Calculated properties

CaSbTe₂ in P4/mmm, no. 123 / r2SCAN+rVV10 / formation energy: -0.91 eV/atom
Cd₂HgZn₃S₆ in P3m1, no. 156 / r2SCAN+SOC / computed band gap: 1.27 eV
Ba5Si2N6 in P212121, O on N's site, site 4a at 0.14 0.56 0.56, in equilibrium with the phases into which the crystal would decompose / r2SCAN with HSE06 band edges / formation energy with Fermi level in mid gap: 0.31 eV
NiPd2O5 in P-1 / r2SCAN+U / density: 6.74 g/cm³ / energy above competing phases: 40 meV/atom
Tl₃BS₃ in P2₁/m, no. 11, sulfur vacancy, 4f site at (0.25, 0.59, 0.18) / HSE06 (remark: further charges may be stable) / transition level above valence band (+2/0): 1.52 eV / transition level below conduction band (+2/0): 0.24 eV
VWMo₁₄ in Cmmm, no. 65 / r²SCAN / resistivity times mean free path along worst axis: 7.52 ×10⁻¹⁶ Ω m²
LaClAt₂ in R3m, no. 160 / r2SCAN+D3(BJ) / hole mass (harmonic mean over directions): 0.534 m_e / shear modulus (Hill average): 7.41 GPa / Young's modulus (Hill average): 19.83 GPa / elastic constant C11: 50.08 GPa / elastic constant C12: 35.71 GPa
Co₂Fe₃P₆TeO₂₄ in P1, no. 1 / r2SCAN+U / elastic constant (C44): 52.7 GPa / elastic constant (C55): 50.2 GPa / elastic constant (C66): 53.6 GPa / elastic constant (C14): -1.0 GPa / elastic constant (C15): -7.7 GPa / elastic constant (C16): -10.2 GPa
amorphous W57Cu43 / r²SCAN (remark: a learned potential made the glass; the alloy has partly unmixed; some cells are partly ordered; this method failed its lab check) / total thermal conductivity (600 K): 10.5 W/(m K)
Y₂HfIr₂In₃ in Amm2, no. 38 / r²SCAN / electrons per atom (filled shells, In 5s): 1.1 / band centre from the Fermi level (filled shells, In 5s): -5.87 eV / electrons per atom (filled shells, In 5p): 2.2 / band centre from the Fermi level (filled shells, In 5p): -2.72 eV
Ba₃Cr₂O₆ in R3̄c, no. 167 / r²SCAN / Curie Weiss temperature: -263 K
CoRh₂PtAl₄ in R3̄m, no. 166 / r²SCAN / volume: 13.2 Å³/atom